Computed values

DFT (PBEsol) gives the (100) surface of Cs₂RbNbOF₅ [No. 107] (9.9 Å film) (remark: doubtful: the average over energy may be far from the value at the Fermi level itself, and can even change the other way) an average DOS within approximately ±0.2 eV of the Fermi level of 0.625 states/eV per atom. DFT (PBEsol) gives Mg₂GaSi [No. 38] (-1.5% uniaxial strain along [100]) an average DOS within approximately ±0.2 eV of the Fermi level of 0.231 states/eV per atom, a Fermi-surface average of vF of 8.201 10⁵ m/s, an energy relative to the unstrained structure of 1.597 meV atom⁻¹ and a uniaxial tensile stress (negative in compression) of -1.816 GPa. mBEEF predicts that BaMgNi₅P₂ [No. 123] (+1% uniaxial strain along [110], other dimensions held) has an average DOS within approximately ±0.2 eV of the Fermi level of 0.630 states/eV per atom. DFT (PBEsol) gives NiAl3 [C2/m] (+2% uniaxial strain along [100]) an average DOS within approximately ±0.2 eV of the Fermi level of 0.475 states/eV per atom, a Fermi-surface average of vF of 6.740 10⁵ m/s, an energy relative to the unstrained structure of 0.591 meV atom⁻¹ and a uniaxial tensile stress (negative in compression) of 0.692 GPa. DFT (PBEsol) predicts that Fe₄Ti₃Si [No. 229] has an average DOS within approximately ±0.2 eV of the Fermi level of 0.194 states/eV per atom. r2SCAN meta-GGA predicts that SrCuSn [No. 194] (on the lattice of SrCuGe) has an average DOS within approximately ±0.2 eV of the Fermi level of 0.594 states/eV per atom, a direction-averaged Drude plasma frequency of 5.070 eV, a basal-plane Drude plasma energy ħω_p of 6.151 eV, a Drude plasma energy ħω_p along the c axis of 1.198 eV, a directionally averaged resistivity–mean free path product of 15.65 10⁻¹⁶ Ω m² and a resistivity–mean free path product in the basal plane of 10.99 10⁻¹⁶ Ω m². DFT (PBEsol) gives SrPd₃Li₂ [No. 191] an average DOS within approximately ±0.2 eV of the Fermi level of 0.283 states/eV per atom. optPBE-vdW predicts that Hf₂Mn₃Fe [No. 166] has an average DOS within approximately ±0.2 eV of the Fermi level of 0.960 states/eV per atom, a spin polarization near the Fermi level of 1.92 % and a highest spin magnetic moment among all atomic sites of 1.439 μB.